Computed values

Compound  Space group  Method  Undoped Seebeck coefficient with scattering by density of states (900 K) [μV/K]
KAuO2  Pmmm  r2SCAN + spin-orbit coupling  -610